Computed values

Compound, Symmetry, Case, Theory, Result
cubic ordered Si0.125Ge0.875, P-43m, "+2% biaxial strain parallel to (110), zero out-of-plane strain", PBEsol, softest optical mode frequency at q = 0 (negative if unstable) 75.26 cm-1
α-magnesium dihydride, -, +2.25% shear deformation between [001] and [100], LDA, calculated smallest direct gap 4.237 eV
monoclinic ordered ZnSiAs1.5P0.5, C2, -, r2SCAN, ρ 4.42 g/cm³; energy above the lowest-energy combination of other phases 4 meV per atom; cohesive energy per atom 3.34 eV/atom
rhombohedral Li2AgB2, R-3m, -, r2SCAN, ρ 4.04 g/cm³; energy above the lowest-energy combination of other phases 51 meV per atom; cohesive energy per atom 3.85 eV/atom; DOS at EF 0.18 per eV per atom